Computed values

F6 Hg2 Sn1 in P-1, No. 2
functional: mBJ
calculated mBJ band gap: 3.47 eV